Simulation summary

formula & space group & theory & result \\
\hline
C₁₄H₆Ag₂N₂O₁₀U & P1̄, No. 2 & r2SCAN+rVV10 & hole effective mass mh* at 2° to the [11̄0] axis 8.0 m0 \\
LaI2Cl & Cmcm & r2SCAN+rVV10 & c-axis hole mass mh,c 0.87 m0; hole effective mass along a 3.4 m0; mh* along b 4.6 m0 \\